DFT results

B2Ga2InP5 (No. 160) / GGA-PBEsol / unit cell volume (hexagonal axes, 30 atoms) 523.4 Å³
zinc-blende ZnSe (F-43m) / PET-MAD-S 1.6 (machine-learned potential) / unit cell volume 181.8 Å³ / number of atoms in the cell 8
HgSeSn (No. 67) / r²SCAN+rVV10 / unit cell volume (Z = 4) 318.6 Å³
PtRu4 (No. 71) / PET-OMat-S (machine-learned potential) / unit cell volume (Z = 2) 141.6 Å³
Au3CuIr4Ni2Pt6 (No. 1) / CHGNet 0.3.0 (machine-learned potential) / unit cell volume 242.2 Å³ / number of atoms in the cell 16
MgNi2Al (Fm-3m) / r²SCAN / unit cell volume 200.6 Å³ / number of atoms in the cell 16 / volume per atom 12.54 Å³
C2Cr2MoNb (No. 6) / HSE03 / unit cell volume (6 atoms) 67.52 Å³
BaInO3 (No. 221) / r²SCAN / unit cell volume (5 atoms) 75.33 Å³
Br2Cl4K2Se (No. 87) / HSEsol / unit cell volume (18 atoms) 505.6 Å³
BSZr2 (No. 194) / r²SCAN / unit cell volume (8 atoms) 132.3 Å³
Ca2CuSi (No. 225) / r²SCAN+SOC / unit cell volume 357.2 Å³ / number of formula units Z 4
B4CoCrV3 (No. 8) / r²SCAN / unit cell volume (Z = 2) 160.6 Å³ / volume per atom 8.920 Å³